Computed values

cubic Zn₃Zr₃C (Fd-3m) by DFT-r2SCAN -> Cv(50 K) 39.9 J/(mol K), Cv(100 K) 100.8 J/(mol K), Cv(200 K) 142.8 J/(mol K), Cv(298 K) 157.5 J/(mol K), Cv(600 K) 170.1 J/(mol K), Cv(1000 K) 172.9 J/(mol K)
monoclinic P₂Se (P2₁/m) by r2SCAN+rVV10 -> Cv(50 K) 16.8 J/(mol K), Cv(100 K) 36.0 J/(mol K), Cv(200 K) 57.3 J/(mol K), Cv(298 K) 65.7 J/(mol K), Cv(600 K) 72.3 J/(mol K), Cv(1000 K) 73.8 J/(mol K)
CoU2S5 (C2/c) by DFT-r2SCAN -> Cv(50 K) 55.2 J/(mol K), Cv(100 K) 116.0 J/(mol K), Cv(200 K) 168.8 J/(mol K), Cv(298 K) 184.8 J/(mol K), Cv(600 K) 196.0 J/(mol K), Cv(1000 K) 198.4 J/(mol K)
rhombohedral Ca₃GeN₃ (R-3) by DFT-r2SCAN -> Cv(50 K) 16.8 J/(mol K), Cv(100 K) 60.2 J/(mol K), Cv(200 K) 116.9 J/(mol K), Cv(298 K) 142.1 J/(mol K), Cv(600 K) 165.2 J/(mol K), Cv(1000 K) 170.8 J/(mol K)